First-principles data

[SCAN+rVV10] SrSi4O9 (C2): unit cell volume = 303.8 Å³, number of atoms in the cell = 28, volume per atom = 10.85 Å³
[HSE06] lutetium aluminum oxide (Lu3Al5O12) (Ia-3d): unit cell volume = 1688 Å³, number of formula units Z = 8